Formula	Space group	Theory	Result
Ta2Ru	I4/mmm	DFT-PBEsol	volume of the conventional unit cell (6 atoms) 97.27 Å³; volume per atom 16.21 Å³
PbTiO3	Amm2	DFT-PBE	volume of the conventional unit cell (Z = 2) 131.3 Å³; volume per atom 13.13 Å³
KBaSb	P6₃/mmc	optB86b-vdW	volume of the conventional unit cell 226.5 Å³; number of atoms in the cell 6
Hg₃SeTe₂	P3m1	PET-OMAD-S (machine-learned potential)	volume of the conventional unit cell 196.1 Å³; number of formula units Z 1
CaCd₂GeSi	I4mm	DFT (LDA)	volume of the conventional unit cell 207.3 Å³; number of formula units Z 2
TiCd₂	P6/mmm	optB86b-vdW	volume of the conventional unit cell (3 atoms) 57.39 Å³
Pb2ScTaO6	P4/mmm	DFT-PBEsol	volume of the conventional unit cell (10 atoms) 133.2 Å³
Ta₃W₂Rh	P4/mmm	r²SCAN+D3(BJ)-ATM	volume of the conventional unit cell (6 atoms) 98.67 Å³
Rb4VO3Br2	Cmcm	r²SCAN+U	volume of the conventional unit cell 1194 Å³; number of atoms in the cell 40; volume per atom 29.85 Å³
Ba₂Zn₄Ga₃Ge	P4̄m2	DFT-r2SCAN	volume of the conventional unit cell 218.9 Å³; number of formula units Z 1
NaLi₂TlCl₆	R3	DFT-r2SCAN	volume of the conventional unit cell (hexagonal axes) 678.6 Å³; number of formula units Z 3
K₂Au₂I₃Cl₃	Fmm2	DFT-PBE	volume of the conventional unit cell (40 atoms) 1521 Å³